Computed values

Formula & Symmetry & Theory & Remark & E_mix (ref. KI and KF, both Fm-3m) [meV per atom] \\
\hline
K2IF & P4/mmm & PBE+D3(BJ) & doubtful: the cell and its end members may not have kept one structure & 283.1 \\